r²SCAN0 run on double perovskite Ba2YbTaO6 finished: calculated bandgap energy = 6.18 eV
r2SCAN run on Lu3B5O12 in #53 finished: energy above the convex hull = 0.0 meV/atom, cohesive energy = 7.05 eV/atom, theoretical density = 7.08 g/cm3
r²SCAN+rVV10 run on Y6SbAs2Te3 in #12 finished: bulk elastic modulus = 71 GPa
r2SCAN run on AlN in F-43m, (110) surface, ending in AlN over AlN, from the bulk band edges finished: CBM depth below vacuum = 2.42 eV [lab value: AlN (P63mc): surface electron affinity = 1.9 eV]
r2SCAN run on LaScPt2Ge2 in #164 finished: modulus of rigidity = 56.0 GPa, elastic modulus = 146 GPa, ν = 0.30, theoretical density = 10 g/cm3, bulk modulus B = 118 GPa, universal anisotropy index A^U = 0.59
r2SCAN run on Zn2SnGeN4 in #31 finished: calculated Eg (nonpolar reference) = 0.50 eV
r²SCAN+rVV10 with HSE06 band edges run on CaO(100) on top of YPtSb(110), lattice match 2 finished: valence band step from YPtSb to CaO = -3.66 eV, conduction band step from YPtSb to CaO = 1.01 eV
r²SCAN+U run on Ca2MnTaO6 in #11 finished: energy above the convex hull = 13 meV/atom, theoretical density = 5.80 g/cm3, ΔHf (incl. SOC) = -3.079 eV/atom [lab value: CaMn0.5Ta0.5O3 (alloy, orthorhombic perovskite, Pnma): density = 5.811 g/cm³ (X-ray density)]